AsNO (Cc) / HSE / average of the 4 shortest interatomic distances from the As site 1.740 Å